First-principles data

We ran HISS on Cr4AuGeC2 [P-6m2] and found that its electronic DOS in a window of about ±0.2 eV centered on the Fermi energy is 0.379 states/eV per atom.
When Sn<sub>4</sub>PdRuCa<sub>2</sub> [Amm2] is calculated with r2SCAN meta-GGA, the modulus of rigidity (G) is 36.7 GPa, the elastic modulus is 94.1 GPa, the lateral contraction ratio ν is 0.28, the ρ<sub>calc</sub> is 7.01 g/cc, the bulk modulus of elasticity is 69.6 GPa and the universal anisotropy index A^U is 0.93.
We ran r2SCAN meta-GGA on NiPt2Cu [R-3m] and found that its slope of ln(magnetic moment) vs. ln(volume) is 0.83 and its bulk modulus of elasticity is 218 GPa.
We ran r2SCAN+U on MnCr<sub>3</sub>P<sub>6</sub>O<sub>24</sub> [P1] and found that its average atomic basin volume of manganese from Bader analysis is 6.5 Å3, its average atomic basin volume of chromium from Bader analysis is 6.4 Å3, its average atomic basin volume of phosphorus from Bader analysis is 2.8 Å3 and its average atomic basin volume of oxygen from Bader analysis is 14.9 Å3.
When a neutral Zn vacancy (V<sub>Zn</sub>) (site 2 of 2) in Zn<sub>2</sub>Hg<sub>2</sub>Se<sub>3</sub>Te [R3m] (calculated in a cell of 32 atoms) is calculated with r2SCAN meta-GGA, the avg. 1NN radial relaxation around the defect (+ outward, − inward) is -0.050 Å and the displacement d<sub>max</sub> of the most displaced host atom is 0.246 Å.
When Nb<sub>6</sub>KSe<sub>8</sub> [P-3] is calculated with r2SCAN+rVV10, the incompressibility is 89 GPa.
When NiTh<sub>2</sub>P<sub>2</sub> [P6<sub>3</sub>/mmc] is calculated with r2SCAN meta-GGA, the volume per atom is 20.9 Å^3/atom.
When C20H18Cr [P21/c] is calculated with r2SCAN+rVV10, the energy above the ground-state hull is 157 meV per atom, the E<sub>coh</sub> per atom is 5.12 eV/atom and the ρ<sub>calc</sub> is 1.38 g/cc.
We ran r2SCAN with HSE06 band edges on O-site F (F<sub>O</sub>) in RbZn<sub>2</sub>HP<sub>2</sub>O<sub>8</sub> [P-1] (2i site at (0.43, 0.7, 0.55)) and found that its E(+1/-1) - E<sub>VBM</sub> is 3.53 eV and its E<sub>CBM</sub> - E(+1/-1) is 2.43 eV.
When ZnLiAsO<sub>4</sub> [R3] is calculated with r2SCAN+rVV10, the total magnetic moment per atom is 0.00 Bohr magnetons per atom.
When ScZrPdCu [F-43m] is calculated with r2SCAN meta-GGA, the CIELAB lightness is 70, the CIELAB red-green coordinate a* is 7, the colour coordinate b* is 13 and the C* is 14.
When CoSb<sub>2</sub>O<sub>4</sub> [P4<sub>2</sub>/m] is calculated with r2SCAN+U, the average electron effective mass is 1.20 m_0.
We ran r2SCAN meta-GGA on Zn<sub>2</sub>Rh<sub>4</sub>MnHf [P4/mmm] and found that its Zn 3d orbital occupancy per atom is 10 and its mean energy of the filled zinc 3d states measured from the Fermi level is -6.90 eV.
We ran HSE06 hybrid DFT on calcite-type vanadium borate [R-3c] (temperature: 300) (remark: without scattering by spins) and found that its largest principal value of the lattice thermal conductivity tensor at 300 K (HSE06, phonon BTE) is 34.53 W/m·K, its directionally averaged lattice thermal conductivity κ<sub>L</sub> of the isotopically pure crystal at 300 K from the HSE06 phonon BTE is 34.06 W/m·K, its 300 K lattice thermal conductivity (LTC) along a from the Peierls–Boltzmann equation using HSE06 is 34.53 W/m·K, its κ<sub>ph</sub>,b (300 K, HSE06 BTE) is 34.53 W/m·K and its c-axis κ<sub>l</sub> at T = 300 K obtained by solving the BTE at the HSE06 level is 32.20 W/m·K.
When SnPAsO<sub>6</sub> [P312] is calculated with r2SCAN meta-GGA (remark: without LO-TO splitting), the top zone-centre optical mode is 794 cm⁻¹.
We ran r2SCAN meta-GGA on Zr<sub>2</sub>Sc [Immm] (spin-orbit: if heavy) and found that its logarithmic moment ω<sub>log</sub> of the Eliashberg spectral function at the r2SCAN level, after any spin-orbit correction is 13.3 meV, its London magnetic penetration depth of the defect-free crystal (r2SCAN plus any SOC correction) is 68 nm, its r2SCAN superconducting coherence length in the clean limit, including any spin-orbit correction is 25 nm, its r2SCAN Fermi-surface spread of the superconducting gap Δ<sub>k</sub>, including any spin-orbit correction is 53 % and its λ⟨ω²⟩ (r2SCAN, with any SOC correction) is 212 meV².
We ran r2SCAN meta-GGA on the As 3d photoelectron line of BeGeAs<sub>2</sub> [I-42d] (reference: arsenic, in space group 166) and found that its binding energy relative to the valence band maximum is 40.71 eV, its XPS chemical shift is -0.99 eV, its initial-state contribution to the binding energy shift is -1.36 eV and its screening correction to the initial-state core-level shift is 0.37 eV.
We ran r2SCAN shifted to the HSE06 gap on DyScO2Se [P21/m] (remark: 4f levels left out) and found that its optical absorption edge at 1 μm⁻¹ (direct transitions only) is 3.81 eV, its calculated optical absorption onset relative to E<sub>g</sub> is 0.57 eV, its optical absorption edge at 10 μm⁻¹ (direct transitions only) is 4.33 eV, its direct absorption coefficient at 589 nm is 0.00 per μm and its limiting efficiency of a 0.5-micrometre-thick solar cell based on the direct absorption spectrum is 0.2 %.
We ran r2SCAN meta-GGA on Ru<sub>2</sub>CaP<sub>2</sub> [I4/mmm] and found that its total e–ph coupling constant is 0.29, its relative contribution of the three lowest phonon branches to λ is 45 %, its T<sub>c</sub> is 0.00 K, its anisotropic T<sub>c</sub> is 0.00 K, its Sommerfeld constant γ including the electron-phonon factor (1 + λ) is 3.8 mJ/(K² mol of formula units) and its density of states at the Fermi level for both spins is 0.25 per eV per atom.
When NpNa<sub>2</sub>Cl<sub>5</sub> [Cmcm] is calculated with r2SCAN+rVV10, the modulus of the Np atomic spin moment with SO coupling is 3.52 Bohr magnetons and the total spin moment M<sub>spin</sub> with spin–orbit coupling (SOC) is 3.88 μB per formula unit.
We ran DFT (PBEsol) on BaCaAg2As2 [P-3m1] and found that its frequency of the lowest Γ-point optical mode (negative values denote imaginary frequencies) is 28.97 cm⁻¹.
When Zr2IrZn16 [R3m] is calculated with r2SCAN meta-GGA, the C<sub>abs</sub>/V of a small sphere in water (400–700 nm) is 12 μm²/μm³ and the C<sub>abs</sub>/V of a small sphere in water (700–1350 nm) is 5.1 μm²/μm³.
When AlCu<sub>5</sub> [C2/m] is calculated with r2SCAN meta-GGA, the λ at the reflectance dip is 450 nm and the dip reflectivity R<sub>dip</sub> is 41 %.
We ran HSE06 hybrid DFT on C12H9ClN4Pt [C2/c] and found that its calculated energy band gap is 3.52 eV.